DFT results

r²SCAN+SOC run on Zr3CoIr (C2/m) finished: orbital moment μL of Ir for b-axis magnetisation = 0.003 μB
r²SCAN+SOC run on MnPd2Cu (P4/mmm) finished: palladium orbital moment m_orb for S ∥ c = 0.009 μB